DFT results

DFT-PBEsol predicts that La2Y3PdPt intermetallic (P-1) has a unit-cell volume of 378.2 Å³, a number of formula units Z of 2 and a volume per atom of 27.02 Å³.

DFT-PBE gives KOH (I4/m) a unit-cell volume (Z = 8) of 328.6 Å³ and a volume per atom of 13.69 Å³.

r²SCAN+rVV10 predicts that BaSrNi2O6 (barium strontium nickel oxide) (P-6m2) has a unit cell volume of 123.9 Å³ and a number of formula units Z of 1.

rVV10 predicts that ordered SnSe1.5Te0.5 (R3m) has a unit-cell volume (hexagonal axes) of 511.1 Å³ and a number of atoms in the cell of 18.

DFT (r2SCAN) predicts that Y10Mg11In12O44 (P-1) has a cell volume (Z = 1) of 1036 Å³.

rev-vdW-DF2 gives PI5 (P4/nmm) a cell volume of 463.7 Å³, a number of formula units Z of 2 and a volume per atom of 38.65 Å³.

DFT-PBEsol predicts that AuNiSn intermetallic (P-62m) has a cell volume of 148.3 Å³, a number of atoms in the cell of 9 and a volume per atom of 16.47 Å³.

DFT-PBEsol predicts that SbAgSn2In2 (P-6m2) has a unit cell volume (6 atoms) of 147.7 Å³.

PBE+D3 predicts that Sb2SSeTe (R3m) has a unit cell volume (hexagonal axes, Z = 3) of 422.1 Å³.

r²SCAN+rVV10 gives Pt2GeTe (Pmc21) a cell volume (8 atoms) of 158.5 Å³ and a volume per atom of 19.81 Å³.

DFT-PBEsol gives CoNi2Cu2 intermetallic (P-3m1) a unit cell volume of 53.98 Å³, a number of atoms in the cell of 5 and a volume per atom of 10.80 Å³.

DFT-PBE gives WGeSiO6 (P2) a unit-cell volume of 170.4 Å³ and a number of formula units Z of 1.